| Crystal | Symmetry | Functional | Remark | Enthalpy of formation [eV atom⁻¹] |
|---|---|---|---|---|
| monoclinic PbSnCu4Se6 | Cm, #8 | DFT-LDA | doubtful: it includes the strain energy of another functional's geometry | -0.21 |
| tetragonal AuMoV2 | P4/nmm, #129 | r2SCAN meta-GGA | - | -0.10 |
| tetragonal SnGa2BeAs4 | I-42m, #121 | r2SCAN meta-GGA | - | -0.35 |
| NaPtUSe3 | Cmcm | r2SCAN meta-GGA | - | -1.17 |
| triclinic SnMgF4 | P-1, #2 | r2SCAN meta-GGA | - | -3.09 |
| NiPdZnGa | F-43m | r2SCAN meta-GGA | - | -0.42 |
| HfZrN2 | P-6m2 | HSE06 hybrid DFT | doubtful: it includes the strain energy of another functional's geometry | -1.79 |
| tetragonal CdLaAsO | P4/nmm, #129 | DFT (PBEsol) | - | -1.83 |